{"compound": "RuSi2", "space_group": "Cmce, #64", "system": "temp. 600 K", "method": "r²SCAN", "lattice thermal conductivity along the a axis within a single 100 nm grain [W/m-K]": 7.8, "lattice thermal conductivity along the b axis within a single 100 nm grain [W/m-K]": 6.7, "lattice thermal conductivity along the c axis within a single 100 nm grain [W/m-K]": 6.4}